At the PET-OMAD-S+D3(BJ) (machine-learned potential) level, aluminum monoselenide (AlSe) [R-3m] shows a lowest optical phonon frequency at Γ (imaginary shown as negative) of 35.40 1/cm.

According to rVV10, ordered Ti0.5Zr0.5S0.5Se1.5 [P3m1] has a lowest optical phonon frequency at Γ (imaginary shown as negative) of 27.64 1/cm.

According to GGA-PBEsol, InAl2N3 [I-4m2] (biaxially strained by -0.5% in the (001) plane) has a lowest optical phonon frequency at Γ (imaginary shown as negative) of 154.0 1/cm, a mean electronic dielectric constant ε_∞ of 5.643 and a directionally averaged long-wavelength refractive index of 2.375.

According to GGA-PBEsol, CaFeCoP2 [I-4m2] (with the lattice vectors of BaFeCoP2) has a lowest optical phonon frequency at Γ (imaginary shown as negative) of 68.58 1/cm.

According to r2SCAN meta-GGA, K3GaP2O8 [C2/m] has a lowest optical phonon frequency at Γ (imaginary shown as negative) of 71.18 1/cm, a mean electronic dielectric constant ε_∞ of 2.660 and a directionally averaged long-wavelength refractive index of 1.631.

At the HSE06+D3 level, RbTaSI4 [C2] (with the lattice vectors of RbTaSBr4) (remark: doubtful: it relaxed to a cell whose proportions differ from the given one's by over 8%) shows a lowest optical phonon frequency at Γ (imaginary shown as negative) of 38.84 1/cm.

According to DFT-LDA, ZrCoSi2 [R-3m] has a lowest optical phonon frequency at Γ (imaginary shown as negative) of 193.4 1/cm.

According to GGA-PBEsol, CaTl2I4 [C2/m] has a lowest optical phonon frequency at Γ (imaginary shown as negative) of 23.26 1/cm, a mean electronic dielectric constant ε_∞ of 5.039 and a directionally averaged long-wavelength refractive index of 2.245.